Calculated properties

Calculations on Li2Ni23O24 (space group P2/m) with r²SCAN+U yield a Js of 0.00 T and an energy advantage of parallel spin alignment over the best alternative arrangement of -102 meV per magnetic atom. Calculations on BaHo₂S₄ (space group Pnma, no. 62) with r²SCAN+rVV10 yield a G of 37.0 GPa, an E-modulus of 94.0 GPa, a Poisson's ratio ν of 0.27, a mass density of 5.63 g/cm3, a bulk modulus under hydrostatic loading of 67.8 GPa and a universal anisotropy index (5G_V/GR + KV/KR − 6) of 0.10. Experimentally, it has a density of 5.5 g/cm³ (CaFe2O4 type, X-ray density). With PBEsol, we obtain for B2Al4AsSb5 (space group P3m1) a cell volume per atom of 24.3 Å3/atom. With r2SCAN, we obtain for ScPd₆Bi (space group P4/mmm, no. 123) a mass density of 11.28 g/cm3, an energy relative to the most stable decomposition products of -3 meV atom⁻¹, an atomization energy per atom of 4.43 eV/atom and a D(EF) of 0.23 per eV per atom.